Simulation summary

With PET-OMAD-S (machine-learned potential), we obtain for Au2Ga2S3Se (C2) (same cell size and shape as Ag2Ga2S3Se) a lowest q = 0 optical phonon frequency ν_opt (minus sign if imaginary) of -36.84 cm^-1.
With rVV10, we obtain for Sn2O3 (R-3) a lowest q = 0 optical phonon frequency ν_opt (minus sign if imaginary) of 108.5 cm^-1.
Calculations on Cd3HgTl4Cl4 (I-42m) ((001) in-plane biaxial strain of +2.4%, no out-of-plane cell relaxation) with PET-OMat-S (machine-learned potential) yield a lowest q = 0 optical phonon frequency ν_opt (minus sign if imaginary) of -70.03 cm^-1.
With GGA-PBEsol, we obtain for SiC (Pnnm) (at a pressure of 9 GPa) a lowest q = 0 optical phonon frequency ν_opt (minus sign if imaginary) of 178.8 cm^-1.
Calculations on ScSeCl (F-43m) with vdW-DF-C09 yield a lowest q = 0 optical phonon frequency ν_opt (minus sign if imaginary) of 146.2 cm^-1.
Calculations on CdSnO3 (P21/m) (under uniaxial strain of -2.25% in the [010] direction, other dimensions fixed) with r²SCAN yield a lowest q = 0 optical phonon frequency ν_opt (minus sign if imaginary) of 55.47 cm^-1, a mean clamped-ion dielectric constant of 3.954 and a directionally averaged long-wavelength refractive index of 1.988.
Calculations on PtGaSi (P4/nmm) with SevenNet-0 (machine-learned potential) (remark: doubtful: it relaxed to a cell whose proportions differ from the given one's by over 8%) yield a lowest q = 0 optical phonon frequency ν_opt (minus sign if imaginary) of 73.26 cm^-1.
Calculations on NiCo2Sn2 (P-6m2) with HSE (remark: not the ground state; doubtful: the run may have ended in a false, metastable or unconverged electronic or spin state) yield a lowest q = 0 optical phonon frequency ν_opt (minus sign if imaginary) of -225.0 cm^-1.
Calculations on Ti3Pt (P63/mmc) with GGA-PBEsol yield a lowest q = 0 optical phonon frequency ν_opt (minus sign if imaginary) of -90.54 cm^-1.
With PET-OMAD-S (machine-learned potential), we obtain for TiLiB (Cmcm) a lowest q = 0 optical phonon frequency ν_opt (minus sign if imaginary) of 221.1 cm^-1.
With HSE06+D3(BJ), we obtain for Cu2SnGeO6 (Pmm2) (remark: not the ground state) a lowest q = 0 optical phonon frequency ν_opt (minus sign if imaginary) of 15.85 cm^-1.
Calculations on IBrCl2 (P-1) (at 8 GPa) with LDA yield a lowest q = 0 optical phonon frequency ν_opt (minus sign if imaginary) of 56.45 cm^-1.
Calculations on LiRbNa2S2 (P4mm) with PET-OMAD-S+D3(BJ) (machine-learned potential) yield a lowest q = 0 optical phonon frequency ν_opt (minus sign if imaginary) of -111.4 cm^-1.
Calculations on Rb3NbSeTe3 (R3m) ((0001) in-plane biaxial strain of +2.4%, no out-of-plane cell relaxation) with GGA-PBEsol yield a lowest q = 0 optical phonon frequency ν_opt (minus sign if imaginary) of 30.94 cm^-1.
Calculations on CsRbInGaO4 (I-4) (at a pressure of 6 GPa) with r²SCAN yield a lowest q = 0 optical phonon frequency ν_opt (minus sign if imaginary) of 82.07 cm^-1, a mean clamped-ion dielectric constant of 3.414, a directionally averaged long-wavelength refractive index of 1.848 and a signed birefringence (n_ε − n_ω) of -0.052.
With r²SCAN, we obtain for CsInCl2 (R-3m) a lowest q = 0 optical phonon frequency ν_opt (minus sign if imaginary) of 15.52 cm^-1, a mean clamped-ion dielectric constant of 3.188, a directionally averaged long-wavelength refractive index of 1.786 and a signed birefringence (n_ε − n_ω) of -0.069.